Simulation summary

LiSrZrAu (F-43m) / DFT (r2SCAN) / formation energy 0.01 eV/atom
Ru4SiGe (Pmc21) / DFT (r2SCAN) / formation energy -0.24 eV/atom
SnZnNa2O4 (P2/m) / r²SCAN+rVV10 / formation energy -1.88 eV/atom
Sr(VO)2(AsO4)2 (P212121) / r²SCAN+U / formation energy -2.22 eV/atom
CoMnFeCrN4 (Pmma) / DFT (r2SCAN) / formation energy -0.34 eV/atom
PaKCsCl6 (P-31c) / r²SCAN+rVV10 / formation energy -2.33 eV/atom
AlGa2InAs4 (Amm2) / PBEsol+D3(BJ) / formation energy -0.24 eV/atom
Mn2P4O13 (C2/c) / r²SCAN+U+rVV10 / formation energy -2.31 eV/atom
V2GdO4 (C2) / r²SCAN+U / formation energy -2.87 eV/atom
PaAlBa2O6 (Fm-3m) / DFT (r2SCAN) / formation energy -3.48 eV/atom
Ga6Ir7Sc4 (Im-3m) / DFT (r2SCAN) / formation energy -0.82 eV/atom
NbTaSrCa2BaO9 (P3m1) / N12 (remark: doubtful: it includes the strain energy of another functional's geometry) / formation energy -2.82 eV/atom
AlGaSrSe4 (P4/nbm) / r²SCAN+rVV10 / formation energy -1.34 eV/atom
ScRh2 (Fd-3m) / DFT (r2SCAN) / formation energy -0.73 eV/atom
C5H2Cl2N4 (P212121) / r²SCAN+rVV10 / formation energy -0.04 eV/atom
Zn3Cu7La2 (P2/m) / DFT (r2SCAN) / formation energy -0.22 eV/atom
Zn2Au2Ca3Sb4 (P-3m1) / SG4 / formation energy -0.60 eV/atom
SnCdAu2Te4 (I-42m) / PET-MAD-S 1.6 (machine-learned potential) / formation energy -0.21 eV/atom